Simulation summary

At the r²SCAN level, Ni2HfSb in P63/mmc shows an avg. screening shift (Ni 2p3/2) of -0.07 eV.